r2SCAN+rVV10 gives Br8 Li6 Rh1 (space group I4/mmm) a volume of 21.1 Å³ per atom.
DFT-r2SCAN gives Cl1 Eu2 O4 Pa1 (space group P4/mmm) a formation energy of -3.46 eV per atom.
r2SCAN, for the best-conducting or the mean polarisation predicts that Heusler CuAuZn₂ (space group Fm3̄m) has an energy of the lowest plasmon for the best-conducting or the mean polarisation of 12.99 eV.
r2SCAN+rVV10 gives Cu1 O1 Se1 Y1 (space group R3̄m) an energy above competing phases of 46 meV/atom.